We ran r2SCAN+rVV10 on Ag$_2$TeBr$_6$ in No. 148 and found that its exfoliation energy normalised by in-plane area is 13.3 meV/Å^2.